DFT results

compound	symmetry	case	functional	remark	result
Ti3Nb	Pmmn	-	r²SCAN	-	resistivity times mean free path along worst axis 11.1 ×10⁻¹⁶ Ω m²
Tl2TeF	C2/m	-	r²SCAN+rVV10	-	hole density of states mass 1.0 m_e; effective density of valence states at 300 K 2.6e+19 per cm³; distance to the next valence band 0.25 eV
MnFe2TiO6	R3	-	r²SCAN+U with independent particles and r²SCAN+U's gap, at long wavelengths	-	long-wave birefringence by independent particles 0.143; long-wave refractive index by independent particles 2.51
La2Ir4PtGe3	P-4m2	-	r²SCAN	-	states at Fermi level with spin-orbit coupling 0.54 per eV per atom
TbGa2	P6/mmm	-	r²SCAN	-	bulk modulus 83 GPa
Eu2Mg3H10	C2/m	-	r²SCAN	-	mean Bader basin volume (Eu) 19.9 Å³; mean Bader basin volume (Mg) 5.6 Å³; mean Bader basin volume (H) 10.9 Å³
sulvanite Cu3VS4	-	Va_S⁰ defect, sulfur-rich environment	r²SCAN	-	formation energy 3.64 eV
FrRb2At3	P-3m1	-	r²SCAN+rVV10	-	mean Bader basin volume (Fr) 48.2 Å³; mean Bader basin volume (Rb) 31.7 Å³; mean Bader basin volume (At) 70.9 Å³
Bi3MnS6	P21/m	-	r²SCAN	has imaginary modes	most imaginary phonon frequency -103 cm-1
PbO2	Pnma	electrons	r²SCAN+SOC	The undoped crystal's own electrons and holes change the coefficient by 10 μV/K or more up to 10¹⁹ per cm³ at 300 K, up to 10¹⁹ at 600 K and up to 10²⁰ at 900 K, and the second set's often at heavier doping and lower temperature too. Those values hang on the overlap, and on giving electrons and holes the same relaxation time. r2SCAN can close a real gap	highest power factor over relaxation time (300 K) 0.87 ×10¹⁰ W/(m K² s); highest power factor over relaxation time (900 K) 5.4 ×10¹⁰ W/(m K² s)
Sr3Au2Zn9	Immm	-	r²SCAN	-	nearest neighbours (Zn–Zn) 2.61 Å; nearest neighbours (Au–Zn) 2.64 Å; nearest neighbours (Sr–Zn) 3.13 Å
Sc2SbS	Pnma	neutral S vacancy	r²SCAN	-	change of the net moment by a vacancy 0.00 μB